Within DFT-r2SCAN, O6 Si1 Sr2 Zr1 (No. 225) is found to have a formation energy from the elements of -3.36 eV per atom.